HISS run on NbNiAs (space group P-62m) finished: electronic density of states near the Fermi level (within about 0.2 eV) = 0.413 states/eV per atom
PBEsol run on Mo3Co2NiSi3 (space group P3m1, #156) finished: electronic density of states near the Fermi level (within about 0.2 eV) = 0.607 states/eV per atom, Voigt–Reuss–Hill shear modulus = 32.40 GPa, isotropic Young's modulus in the Voigt–Reuss–Hill (VRH) scheme = 92.35 GPa, elastic stiffness coefficient c11 = 249.1 GPa, elastic stiffness coefficient c12 = 197.5 GPa, elastic stiffness coefficient c13 = 163.9 GPa